Calculated properties

According to HSE06 + SOC, holes in corundum-type Mg4Ta2O9 has a Seebeck coefficient at 300 K (doping 1e+18 per cm³) of 644 μV/K, a Seebeck coefficient at 300 K (doping 1e+19 per cm³) of 447 μV/K, a Seebeck coefficient at 300 K (doping 1e+20 per cm³) of 266 μV/K and a Seebeck coefficient at 300 K (doping 1e+21 per cm³) of 133 μV/K.
At the r2SCAN + SOC level, free carriers (electrons) in AgNbTeO6 (space group P-31c, No. 163) (remark: The undoped crystal's own electrons and holes change the coefficient by 10 μV/K or more up to 10¹⁹ per cm³ at 900 K, and the second set's often at heavier doping and lower temperature too. Those values hang on the gap, and on giving electrons and holes the same relaxation time. r2SCAN usually makes a gap too narrow. HSE06 gives these bands a gap of 1.99 eV) shows a Seebeck coefficient at 300 K (doping 1e+18 per cm³) of -512 μV/K, a Seebeck coefficient at 300 K (doping 1e+19 per cm³) of -318 μV/K, a Seebeck coefficient at 300 K (doping 1e+20 per cm³) of -148 μV/K and a Seebeck coefficient at 300 K (doping 1e+21 per cm³) of -30 μV/K.
According to HSE06 + SOC, electrons in alpha-Mg3Bi2 (space group P-3m1) has a Seebeck coefficient at 300 K (doping 1e+18 per cm³) of -35 μV/K, a Seebeck coefficient at 300 K (doping 1e+19 per cm³) of -35 μV/K, a Seebeck coefficient at 300 K (doping 1e+20 per cm³) of -35 μV/K and a Seebeck coefficient at 300 K (doping 1e+21 per cm³) of -30 μV/K.
At the r2SCAN + SOC level, free carriers (electrons) in PtP2O6F2 (space group P-3, No. 147) (remark: The electrons are so heavy that they may hop rather than move in bands, which the calculation assumes) shows a Seebeck coefficient at 300 K (doping 1e+18 per cm³) of -834 μV/K, a Seebeck coefficient at 300 K (doping 1e+19 per cm³) of -636 μV/K, a Seebeck coefficient at 300 K (doping 1e+20 per cm³) of -437 μV/K and a Seebeck coefficient at 300 K (doping 1e+21 per cm³) of -239 μV/K.